First-principles data

Calculations on TaPt9Al2 (P4/mmm) with DFT (r2SCAN) yield a unit cell volume of 180.6 Å³ and a number of formula units Z of 1. Calculations on CsLi3N12 (P-4, no. 81) with DFT (r2SCAN) yield a unit cell volume of 277.4 Å³, a number of formula units Z of 1 and a volume per atom of 17.34 Å³. Calculations on BrClInTl (P21/m, no. 11) with r2SCAN+rVV10 yield a volume of the unit cell of 243.4 Å³, a number of atoms in the cell of 8 and a volume per atom of 30.42 Å³. With r2SCANh, we obtain for TmIn3 (Pm-3m) a volume of the unit cell (Z = 1) of 95.40 Å³ and a volume per atom of 23.85 Å³. Calculations on ordered In0.5Ga0.5Sb (P3m1, no. 156) with DFT (PBE) yield a cell volume V of 132.7 Å³ and a number of atoms in the cell of 4. With MACE-MPA-0 (machine-learned potential), we obtain for Ba2Zn3 (R-3m) a unit cell volume (hexagonal axes) of 515.1 Å³, a number of atoms in the cell of 15 and a volume per atom of 34.34 Å³. With r2SCAN+rVV10, we obtain for LiBO2 (I-42d) a conventional cell volume (16 atoms) of 113.3 Å³. With DFT (r2SCAN), we obtain for DyO2SeTb (P3m1, no. 156) a cell volume of 86.75 Å³ and a number of formula units Z of 1. With DFT (PBEsol), we obtain for Ca4TeSF4 (C2/m) a cell volume of 383.2 Å³ and a number of formula units Z of 2. Calculations on Hg3Se4Zn (I-42m, no. 121) with DFT (PBEsol) yield a unit cell volume of 435.0 Å³ and a number of formula units Z of 2. With r2SCAN+D4, we obtain for AgLiP2Sr2 (P-6m2, no. 187) a volume of the conventional unit cell (6 atoms) of 135.6 Å³. With BEEF-vdW, we obtain for AuPt (P-3m1, no. 164) a unit cell volume of 68.92 Å³ and a number of formula units Z of 2. With AM05, we obtain for tetragonal InSe2Tl (I4/mcm, no. 140) a cell volume of 447.5 Å³ and a number of atoms in the cell of 16. Calculations on BaInPt2Sn (P21/m, no. 11) with DFT (r2SCAN) yield a volume of the conventional unit cell of 244.0 Å³ and a number of formula units Z of 2. With EAM (force field), we obtain for CoNi3 (P-6m2, no. 187) a volume of the unit cell of 44.06 Å³, a number of atoms in the cell of 4 and a volume per atom of 11.01 Å³. With optPBE-vdW, we obtain for Fe3Al (Pm-3n) a conventional cell volume of 97.15 Å³, a number of atoms in the cell of 8 and a volume per atom of 12.14 Å³. With DFT (r2SCAN), we obtain for Au4P2Sr3 (C2/m, no. 12) a cell volume of 430.4 Å³ and a number of formula units Z of 2. With PET-OMAD-S (machine-learned potential), we obtain for AsB2P (I-42d, no. 122) a cell volume V (16 atoms) of 200.7 Å³ and a volume per atom of 12.55 Å³. With rev-vdW-DF2, we obtain for MoNb2Te6 (C2/m, no. 12) a volume of the conventional unit cell of 476.5 Å³, a number of atoms in the cell of 18 and a volume per atom of 26.47 Å³. Calculations on CoO6RuSr (P-31m, no. 162) with DFT (PBEsol) yield a volume of the conventional unit cell (Z = 2) of 231.1 Å³. With DFT (r2SCAN), we obtain for Se2Si (Ibam, no. 72) a unit-cell volume of 367.0 Å³, a number of atoms in the cell of 12 and a volume per atom of 30.58 Å³. Calculations on HfZn3Zr2 (P4/mmm, no. 123) with DFT-LDA yield a conventional cell volume of 102.3 Å³ and a number of formula units Z of 1. With PET-OMat-S (machine-learned potential), we obtain for Ge2Pd6Si (P-62m, no. 189) a volume of the unit cell (Z = 1) of 135.2 Å³. Calculations on In3GaNAs3 (P1) with DFT (PBEsol) yield a volume of the conventional unit cell of 185.7 Å³, a number of atoms in the cell of 8 and a volume per atom of 23.21 Å³. Calculations on MgHg3SeTe3 (Amm2) with DFT (PBEsol) yield a volume of the unit cell of 523.6 Å³ and a number of formula units Z of 2. Calculations on Fe2MnNiPt2 (P4mm, no. 99) with DFT (PBEsol) (remark: not the ground state) yield a conventional cell volume of 77.23 Å³, a number of atoms in the cell of 6 and a volume per atom of 12.87 Å³. Calculations on LaNa3Pu2Se6 (C2/m, no. 12) with r2SCAN+rVV10 yield a cell volume V (Z = 2) of 646.6 Å³ and a volume per atom of 26.94 Å³. With DFT (r2SCAN), we obtain for BeCr2S4 (Fd-3m, no. 227) a unit cell volume of 907.8 Å³, a number of atoms in the cell of 56 and a volume per atom of 16.21 Å³. Calculations on Ti3CSb (Cmcm) with DFT (r2SCAN) yield a unit cell volume of 305.6 Å³, a number of formula units Z of 4 and a volume per atom of 15.28 Å³. Calculations on GdMnSi (P4/nmm) with DFT (r2SCAN) yield a unit cell volume of 117.8 Å³, a number of atoms in the cell of 6 and a volume per atom of 19.64 Å³. Calculations on CeNi2Sb2 (P4/nmm, no. 129) with DFT (r2SCAN) yield a unit cell volume of 198.8 Å³ and a number of atoms in the cell of 10. Calculations on Ge2Lu2O7 (C2/m, no. 12) with hybrid DFT (HSE06) yield a cell volume (22 atoms) of 301.7 Å³.